Simulation summary

At the PBEsol level, the Si supercell with 1 C and 2 H inserted (structure 434165) shows a total energy change from the initial state of -0.63 eV.